Calculated properties

| Crystal | Symmetry | Case | Method | Remark | Result |
|---|---|---|---|---|---|
| SrRhBi | P2_1/m, #11 | - | r2SCAN+rVV10 | - | ρλ product along the least favorable axis 251 ×10⁻¹⁶ Ω m² |
| Ca2Pt3Zn | R-3m, #166 | - | r2SCAN meta-GGA | - | phonon energy at which the cumulative resistivity at 77 K reaches 50% of its total 10 meV |
| Ta3Mo | P4/nmm, #129 | - | r2SCAN+SOC | - | density of states within about 0.2 eV of the Fermi energy 1.070 states/eV per atom |
| Na2CaNb4O8 | P2/c, #13 | - | G0W0@r2SCAN | - | calculated minimum direct G0W0 band gap without excitonic effects 2.46 eV |
| CaBiUO2 | I4mm, #107 | - | r2SCAN meta-GGA | - | average volume of calcium atoms by Bader partitioning 13.2 Å^3; average volume of bismuth atoms by Bader partitioning 44.3 Å^3; average volume of uranium atoms by Bader partitioning 19.7 Å^3; average volume of oxygen atoms by Bader partitioning 13.1 Å^3 |
| Cs2AuAs | Cmcm | -1.5% biaxial strain in the (001) plane | r2SCAN meta-GGA | - | lowest q = 0 optical phonon frequency ν_opt (minus sign if imaginary) 26.61 cm⁻¹ |
| Sc4As3N | Pm-3m, #221 | - | PET-OMAD-S (machine-learned potential) | - | shear modulus (VRH average) 66.83 GPa; E_VRH 165.1 GPa; frequency of the highest optical mode at Γ in the computed cell 317.9 cm⁻¹; Poisson's ratio (Hill) 0.235; polycrystalline P-wave velocity 6.305 km s⁻¹; aggregate shear-wave velocity VS 3.711 km s⁻¹ |
| Sc5RuGa2 | Pbam, #55 | - | r2SCAN meta-GGA | - | DOS(EF) 0.62 per eV per atom |
| MoRu4Co | R3, #146 | (0001) in-plane biaxial strain of +0.8% | PET-OMat-S (machine-learned potential) | - | lowest q = 0 optical phonon frequency ν_opt (minus sign if imaginary) 145.6 cm⁻¹ |
| YNbC2 | R-3m, #166 | - | r2SCAN meta-GGA | - | shear modulus 154 GPa; Young's modulus E 372 GPa; Poisson's ratio 0.21; D_calc 6.45 g/cm^3; B 211 GPa; elastic anisotropy index Aᵁ 0.06 |
| beta-Li3TaO4 | C2/c | Cl on O's site, site 8f at 0.06 0.14 0.62 | r2SCAN with HSE06 band edges | further charges may be stable | 300 K emission peak width (FWHM) for capture of a VBM hole by the 0 charge state 0.77 eV |
| Cd2AsP | P2_12_12_1, #19 | - | r2SCAN meta-GGA | - | D_calc 6.04 g/cm^3; E_compound − E_competing phases 54 meV per atom; crystal binding energy relative to isolated atoms 2.23 eV atom⁻¹ |